Simulation summary

crystal; symmetry; method; computed band gap [eV]
monoclinic BiSb5; #9; HSE06; 0.00
hexagonal La5ZnSi3; #189; r2SCAN; 0.00
monoclinic HfPtZn; #11; HSE06; 0.00
orthorhombic MgZn2Te3; #31; HSE06; 2.46